Simulation summary

Within r²SCAN, AgCs2P2O7 (Cc) is found to have an electrons per atom (filled shells, O 2p) of 5.1 and a band centre from the valence band top (filled shells, O 2p) of -3.32 eV.
CsMg4SbAs2 (P4/mmm) was studied in r²SCAN+rVV10, where its electrons per atom (filled shells, As 4s) equals 1.8, its band centre from the valence band top (filled shells, As 4s) equals -9.64 eV, its electrons per atom (filled shells, As 4p) equals 4.9 and its band centre from the valence band top (filled shells, As 4p) equals -1.33 eV.